We ran BEEF-vdW on FeSi-type RuGe and found that its energy of formation is -0.24 eV/atom.
When conduction electrons in cubic ZrO₂ [#225] is calculated with HSE06 + SOC, the Seebeck coefficient at 900 K (doping 1e+18 per cm³) is -717 μV/K, the Seebeck coefficient at 900 K (doping 1e+19 per cm³) is -519 μV/K, the Seebeck coefficient at 900 K (doping 1e+20 per cm³) is -325 μV/K and the Seebeck coefficient at 900 K (doping 1e+21 per cm³) is -165 μV/K.
We ran the Boltzmann equation for a metal (r²SCAN, scaled by Ziman's formula, with PBEsol's spin-orbit correction) on La₃Ta₂N₆ [#139] and found that its phonon-limited resistivity at 77 K by Ziman's formula in r2SCAN, with any correction for spin-orbit coupling is 6.37 μΩ cm.
We ran PBEsol on Ti₄FeZn [#123] and found that its energy of formation is -0.24 eV/atom.
When an Ir (001)/Sr-terminated orthorhombic perovskite-structured SrSnO₃ (010) stack is calculated with r²SCAN+rVV10, the spacing is 2.46 Å.
We ran r2SCAN on NaIO3 [Pnma] and found that its isochoric specific heat at 298 K is 0.502 J/(g K).
When cubic HoHg (110)/cubic CsHgF₃ (110) is calculated with r²SCAN+rVV10, the shortest distance across is 2.02 Å and the interface dipole is -1.57 eV.
When Sc₅Hf₅Ge₆ [#38] is calculated with r2SCAN, the states at the Fermi level per eV per atom of its element (Sc 3d) is 0.63, the states at the Fermi level per eV per atom of its element (Hf 5d) is 0.49, the states at the Fermi level per eV per atom of its element (Ge 4s) is 0.003 and the states at the Fermi level per eV per atom of its element (Ge 4p) is 0.052.